orthorhombic BTeF [Amm2, No. 38] / r2SCAN+D3(BJ) / cell volume V (Z = 2): 144.6 Å³